Computed values

- C12H14Cu3N16O6 in #2: r²SCAN+rVV10 in-plane effective mass of holes 2.3 m_e, hole DOS effective mass 3.2 m_e, effective DOS Nv (T = 300 K) 1.4e+20 cm⁻³, ΔE to next VB (same spin) 0.19 eV, separation of the valence-band edges of the two spin channels 0.18 eV
- HfCsCl14 in #1: r²SCAN+rVV10 in-plane effective mass of holes 11 m_e, hole DOS effective mass 11 m_e, effective DOS Nv (T = 300 K) 9.1e+20 cm⁻³, ΔE to next VB (same spin) 0.03 eV, separation of the valence-band edges of the two spin channels 0.01 eV
- CrNaGe2Cl8 in #2: r²SCAN+U+rVV10 in-plane effective mass of holes 3.2 m_e, hole DOS effective mass 3.8 m_e, effective DOS Nv (T = 300 K) 1.9e+20 cm⁻³, ΔE to next VB (same spin) 0.09 eV, separation of the valence-band edges of the two spin channels 0.01 eV
- CrFeO2Br2 in #25: r²SCAN+U+rVV10 in-plane effective mass of holes 0.85 m_e, hole DOS effective mass 2.8 m_e, effective DOS Nv (T = 300 K) 1.2e+20 cm⁻³, ΔE to next VB (same spin) 0.10 eV, separation of the valence-band edges of the two spin channels 0.26 eV